Calculated properties

Sr8P5 (space group C2/m) was studied in r2SCAN+rVV10, where its distance to the convex hull equals 117 meV/atom, its cohesive energy equals 3.68 eV per atom, its electronic density of states at the Fermi level N(EF) equals 0.15 per eV per atom, its γ_bare equals 4.5 mJ/(mol K²) and its calculated density equals 2.92 g cm⁻³.
Rh3Pt7 (space group C2/m) was studied in DFT-r2SCAN, where its distance to the convex hull equals 8 meV/atom, its cohesive energy equals 5.63 eV per atom, its electronic density of states at the Fermi level N(EF) equals 1.34 per eV per atom, its γ_bare equals 31.7 mJ/(mol K²), its calculated density equals 18.63 g cm⁻³ and its energy of formation including the spin-orbit interaction equals -0.023 eV per atom.
Within r2SCAN+rVV10, harmonic, at constant volume, vanadium(IV) sulfide (VS2) (space group P6_3/mmc) (remark: relaxed again to a volume 9% larger than its try's) is found to have a constant-volume heat capacity at 298 K (r2SCAN, harmonic approximation) of 63.9 J/(mol K).
Within r2SCAN, harmonic, FeNi3B2 (space group Fmm2) is found to have a r2SCAN ratio of the top to the bottom of the first phonon gap (1 if gapless) of 1.08, a zero-point energy EZP from r2SCAN phonons of 54.4 meV/atom, a r2SCAN vibrational entropy at 298 K of 128.4 J/(mol K) and a volumetric heat capacity at 298 K in the harmonic approximation (r2SCAN) of 3.96 MJ/(m³·K).
Within DFT-r2SCAN, Y4Cu2ZnGa (space group R-3m) is found to have a distance to the convex hull of 40 meV/atom, a cohesive energy of 3.94 eV per atom, an electronic density of states at the Fermi level N(EF) of 0.58 per eV per atom, a γ_bare of 10.96 mJ/(mol K²) and a calculated density of 5.86 g cm⁻³.
Within DFT-r2SCAN, Hf6IrGa2 (space group P-62m) is found to have a distance to the convex hull of 41 meV/atom, a cohesive energy of 6.20 eV per atom, an electronic density of states at the Fermi level N(EF) of 0.97 per eV per atom, a γ_bare of 20.61 mJ/(mol K²), a calculated density of 13.09 g cm⁻³ and an energy of formation including the spin-orbit interaction of -0.545 eV per atom.
Within DFT-r2SCAN, MnInAlS4 (space group I-4) is found to have an isochoric molar heat capacity at 50 K of 40.6 J/(mol K), an isochoric molar heat capacity at 100 K of 85.4 J/(mol K), an isochoric molar heat capacity at 200 K of 135.8 J/(mol K), an isochoric molar heat capacity at 298 K of 154.0 J/(mol K), an isochoric molar heat capacity at 600 K of 169.4 J/(mol K) and an isochoric molar heat capacity at 1000 K of 172.9 J/(mol K).
Within DFT-r2SCAN, Ba6AgZn2 (space group Immm) is found to have a distance to the convex hull of 50 meV/atom, a cohesive energy of 2.11 eV per atom, an electronic density of states at the Fermi level N(EF) of 0.69 per eV per atom, a γ_bare of 14.58 mJ/(mol K²) and a calculated density of 4.47 g cm⁻³.
HfTi2Sb (space group Cmcm) was studied in DFT-r2SCAN, where its distance to the convex hull equals 0.0 meV/atom, its cohesive energy equals 5.04 eV per atom, its electronic density of states at the Fermi level N(EF) equals 0.42 per eV per atom, its γ_bare equals 4.00 mJ/(mol K²), its calculated density equals 8.38 g cm⁻³ and its energy of formation including the spin-orbit interaction equals -0.468 eV per atom.
chromium titanium aluminium carbide (TiCr2AlC2) (space group P6_3/mmc) ([11-20]–[0001] shear strain: +1.12%) was studied in PBEsol+DMFT, where its γ equals 17.502 mJ/(mol K²).
Within DFT-r2SCAN, La2PtAu (space group Pmc2_1) is found to have a distance to the convex hull of 11 meV/atom, a cohesive energy of 5.32 eV per atom, an electronic density of states at the Fermi level N(EF) of 0.81 per eV per atom, a γ_bare of 7.60 mJ/(mol K²), a calculated density of 10.53 g cm⁻³ and an energy of formation including the spin-orbit interaction of -1.074 eV per atom.
Within DFT-r2SCAN, W3Ge (space group Pm-3n) is found to have a distance to the convex hull of 176 meV/atom, a cohesive energy of 6.77 eV per atom, an electronic density of states at the Fermi level N(EF) of 0.41 per eV per atom, a γ_bare of 3.84 mJ/(mol K²), a calculated density of 16.96 g cm⁻³ and an energy of formation including the spin-orbit interaction of 0.203 eV per atom.
La2SnSe (space group I4_1/amd) was studied in r2SCAN+rVV10, where its distance to the convex hull equals 11 meV/atom, its cohesive energy equals 5.26 eV per atom, its electronic density of states at the Fermi level N(EF) equals 0.22 per eV per atom, its γ_bare equals 2.08 mJ/(mol K²), its calculated density equals 6.18 g cm⁻³ and its energy of formation including the spin-orbit interaction equals -1.612 eV per atom.
Within DFT-r2SCAN, Cs2PaTe3O12 (space group R-3m) is found to have a distance to the convex hull of 13 meV/atom, a cohesive energy of 4.54 eV per atom, an electronic density of states at the Fermi level N(EF) of 0.08 per eV per atom, a γ_bare of 3.4 mJ/(mol K²), a calculated density of 5.92 g cm⁻³ and an energy of formation including the spin-orbit interaction of -1.829 eV per atom.
Within DFT-r2SCAN, Ba2In4GaSn3 (space group P-4m2) is found to have a distance to the convex hull of 36 meV/atom, a cohesive energy of 3.07 eV per atom, an electronic density of states at the Fermi level N(EF) of 0.27 per eV per atom, a γ_bare of 6.3 mJ/(mol K²), a calculated density of 6.30 g cm⁻³ and an energy of formation including the spin-orbit interaction of -0.443 eV per atom.
Within PBEsol+DMFT, WRu2Zn (110) (space group P4/mmm) (slab thickness = 4.3 Å) is found to have a γ of 10.036 mJ/(mol K²).